Simulation summary

## TaInMg$_{2}$O$_{6}$ in No. 146
r2SCAN results
dE_g/dP: 19.1 meV/GPa
calculated dE_g/d ln V: -3.23 eV
calculated a$_{V}$ (lowest direct gap): -3.51 eV
inverse volume compressibility: 169 GPa

## CoCuBaF$_{6}$ in No. 5
r2SCAN+U results
dE_g/dP: -9.9 meV/GPa
calculated dE_g/d ln V: 0.61 eV
calculated a$_{V}$ (lowest direct gap): 0.58 eV
log-log slope of magnetic moment versus volume: 0.02
inverse volume compressibility: 61.5 GPa

## Eu$_{2}$GeB$_{2}$O$_{8}$ in No. 60
r2SCAN results
dE_g/dP: 7.5 meV/GPa
calculated dE_g/d ln V: -0.96 eV
calculated a$_{V}$ (lowest direct gap): -0.96 eV
log-log slope of magnetic moment versus volume: 0.20
inverse volume compressibility: 128 GPa

## ordered Cs$_{2}$Se$_{0.5}$S$_{0.5}$ in No. 123
r2SCAN+rVV10 results
dE_g/dP: 124 meV/GPa
calculated dE_g/d ln V: -1.92 eV
calculated a$_{V}$ (lowest direct gap): -1.81 eV
inverse volume compressibility: 15.6 GPa